formula	symmetry	functional	result
LiGaGe-type lithium zinc antimonide	-	r²SCAN	volume of the unit cell 121.3 Å³; number of formula units Z 2
antifluorite rubidium monoxide	-	GGA-PBEsol	volume of the unit cell (12 atoms) 300.9 Å³; volume per atom 25.08 Å³
CSeV6Zn2	P4/mmm, no. 123	GGA-PBEsol	volume of the unit cell (10 atoms) 147.7 Å³; volume per atom 14.77 Å³
Zr3GeO8	I-42m	AM05	unit cell volume (24 atoms) 261.3 Å³
Ru3TaTi	Cmcm, no. 63	MS-PBEl	conventional cell volume (20 atoms) 299.2 Å³; volume per atom 14.96 Å³
cubic cadmium selenide	F-43m, no. 216	AM05	volume of the conventional unit cell (Z = 4) 228.8 Å³; volume per atom 28.60 Å³
In8O15Sn2	C2/c, no. 15	r²SCAN	unit-cell volume (Z = 4) 1299 Å³
AuO6ScSn2	Pmm2, no. 25	GGA-PBEsol	unit-cell volume (Z = 1) 134.8 Å³; volume per atom 13.48 Å³